According to r2SCAN meta-GGA, cubic perovskite CsF3Hg [Pm-3m] has an electronic permittivity of 2.95, a lowest optical vibration at Γ of 64 cm⁻¹ and a highest vibration at Γ, with the longitudinal shift of 412 cm⁻¹.
At the GLLB-SC level, B1 barium sulfide (+0.75% biaxial strain parallel to (111)) shows a hole mass (harmonic mean over directions) of 0.700 m_e.
At the r2SCAN meta-GGA level, Ca2Cu2I [P63/mmc] shows a lowest plasma frequency of any direction of 1.06 eV, a highest plasma frequency of any direction of 4.70 eV, a root-mean-square Fermi velocity of 6.12 10⁵ m/s, a resistivity times mean free path of 21.0 10⁻¹⁶ Ω m², a resistivity times mean free path, along the best axis of 14.5 10⁻¹⁶ Ω m² and a resistivity times mean free path, along the worst axis of 187.9 10⁻¹⁶ Ω m².
At the r2SCAN meta-GGA level, GeMo2Ti4Zn [P4/mmm] shows a volume of 15.6 Å³/atom.
At the PBE against the same mixture level, Li7Rh [Pmna] (compare: mixture) shows an energy in PBE above the mixture of its competing phases of 17 meV per atom.
According to r2SCAN+U, FeInO4Sr [R3m] has a density of 5.20 g/cm³ and an energy above competing phases of 149 meV/atom.
According to r2SCAN+U, Cr2KO4 [P2_1/m] (remark: the magnetic order is undecided) has a net magnetic moment of 0.71 μB/atom.
According to HSE06 hybrid DFT, HgNa2Sn [P6_3/mmc] has a theoretical band gap of 0.00 eV.
According to r2SCAN+U+rVV10, ClCrI3V [C2/c] has a density of 4.69 g/cm³.
According to r2SCAN meta-GGA, CuLi2Sn [F-43m] has a bulk modulus of 57 GPa.
According to PET-MAD-S 1.6 (machine-learned potential), Na2PtSi2 [P-3m1] has a formation energy of 0.04 eV/atom.
At the DFT (PBE) level, B6Mg4O5Ti4 [R-3m] shows a bulk modulus of 199 GPa.